{"formula": "Ti3Au2Zn4", "sg": "C2/m", "xc": "r2SCAN meta-GGA", "magnetic moment [Bohr magnetons per atom]": 0.0}
{"formula": "CoAg7", "sg": "Fmmm", "xc": "DFT (PBEsol)", "magnetic moment [Bohr magnetons per atom]": 0.0}
{"formula": "Na2Cu3Ge4O12", "sg": "P-1", "xc": "r2SCAN meta-GGA", "magnetic moment [Bohr magnetons per atom]": 0.0}
{"formula": "AuCuFe2O4", "sg": "P-6m2, no. 187", "case": "+2.4% (0001) biaxial strain, out-of-plane dimension fixed", "xc": "DFT-LDA", "magnetic moment [Bohr magnetons per atom]": 1.0}
{"formula": "CuMnRhO4", "sg": "Imma, no. 74", "xc": "r2SCAN+rVV10", "magnetic moment [Bohr magnetons per atom]": 0.4, "measured": "CuMnRhO4 (spinel, Fd-3m): saturation moment per atom = 0.336 μB (4.2 K)"}
{"formula": "CsInO2", "sg": "R-3m, no. 166", "xc": "r2SCAN meta-GGA", "magnetic moment [Bohr magnetons per atom]": 0.0}
{"formula": "thallium bismuth diselenide (TlBiSe2)", "sg": "Fd-3m, no. 227", "xc": "r2SCAN+rVV10", "magnetic moment [Bohr magnetons per atom]": 0.0}
{"formula": "TiMoC2", "sg": "I41/amd, no. 141", "xc": "r2SCAN meta-GGA", "magnetic moment [Bohr magnetons per atom]": 0.0}